## MnFeAl4 in P4/mmm
DFT-PBEsol results
unit cell volume: 76.37 Å³
number of formula units Z: 1

## Rb3B2Ta3O12 in P-62m
SevenNet-l3i5+D3(BJ) (machine-learned potential) results
unit cell volume (20 atoms): 271.6 Å³

## MgScBi in P4/nmm
DFT (LDA) results
unit cell volume (Z = 2): 145.6 Å³

## Ti2In in P63/mmc
DFT-HSE06 results
unit cell volume (Z = 2): 109.5 Å³